Calculated properties

r²SCAN run on rutile SnO2 in P42/mnm, Ga on Sn's site next to a vacancy of O finished: E_rel (lowest found at r = 3.61 Å, q = +1, zero at the nearest pair) = 0.80 eV, E_rel (lowest found at r = 3.81 Å, q = +1, zero at the nearest pair) = 0.90 eV, E_rel (lowest found at r = 4.26 Å, q = +1, zero at the nearest pair) = 0.82 eV, E_rel (lowest found at r = 4.67 Å, q = +1, zero at the nearest pair) = 0.73 eV, E_rel (lowest found at r = 4.83 Å, q = +1, zero at the nearest pair) = 0.82 eV
r²SCAN run on AlN, lithium–oxygen complex (Li_Al–O_N) finished: E_rel (lowest found at r = 3.08 Å, q = -1, zero at the nearest pair) = 1.07 eV, E_rel (lowest found at r = 3.64 Å, q = -1, zero at the nearest pair) = 1.17 eV, E_rel (lowest found at r = 4.37 Å, q = -1, zero at the nearest pair) = 1.19 eV
r²SCAN run on cubic C in #227, beryllium–silicon complex (Be_C–Si_C) finished: E_rel (lowest found at r = 2.52 Å, q = -2, zero at the nearest pair) = -2.45 eV, E_rel (lowest found at r = 2.95 Å, q = -2, zero at the nearest pair) = -2.29 eV, E_rel (lowest found at r = 3.56 Å, q = -2, zero at the nearest pair) = -2.07 eV
r²SCAN run on 4H-SiC, arsenic–phosphorus complex (As_Si–P_C) (remark: As_Si–P_C(+2) can rearrange into a lower defect) finished: E_rel (lowest found at r = 3.61 Å, q = +2, zero at the nearest pair) = -0.12 eV
r²SCAN run on 2H-MoS2 in P63/mmc, N on S's site next to Ta on Mo's site finished: E_rel (lowest found at r = 3.98 Å, q = -2, zero at the nearest pair) = -0.08 eV, E_rel (lowest found at r = 4.61 Å, q = -2, zero at the nearest pair) = -0.36 eV, E_rel (lowest found at r = 5.08 Å, q = -2, zero at the nearest pair) = -0.06 eV